Simulation summary

r²SCAN predicts that Ag₂BeGeO₄ in I-4 has a unit cell volume (16 atoms) of 188.3 Å³.
GGA-PBE gives CaH₂O₂ in Pmn2₁ a unit cell volume (Z = 2) of 144.4 Å³.
GGA-PBE predicts that O₈ScTa₂Y in P2 has a unit cell volume (Z = 1) of 148.5 Å³ and a volume per atom of 12.37 Å³.
MACE-MPA-0 (machine-learned potential) gives Al₅As₄GaSb₂ in P3m1 a unit cell volume (Z = 1) of 305.9 Å³ and a volume per atom of 25.49 Å³.
BLYP+D3 gives KAlTe2 in I4/mcm a unit cell volume (Z = 4) of 539.9 Å³.
GGA-PBE predicts that Au₃Ba₂IP₂ in R-3m has a unit cell volume (hexagonal axes, 24 atoms) of 692.2 Å³.
HSE03+SOC predicts that Br₆CaInNaSr in R3 has a unit cell volume (hexagonal axes, 30 atoms) of 1070 Å³.
r²SCAN gives Bi₂F₂OSr₂Ti₂ in I4/mmm a unit cell volume of 366.1 Å³, a number of atoms in the cell of 18 and a volume per atom of 20.34 Å³.
r²SCAN predicts that FeHf₁₄O₃₂Zr in P1 has a unit cell volume (Z = 1) of 552.0 Å³ and a volume per atom of 11.50 Å³.
r²SCAN predicts that Cu₂GeS₃TeZn in P1 has a unit cell volume of 163.8 Å³ and a number of formula units Z of 1.
PET-OMAD-S (machine-learned potential) predicts that RuAl2 in Fddd has a unit cell volume (24 atoms) of 328.5 Å³ and a volume per atom of 13.69 Å³.
r²SCAN gives Ca₂H₂SiSr in Pnma a unit cell volume (Z = 4) of 524.4 Å³.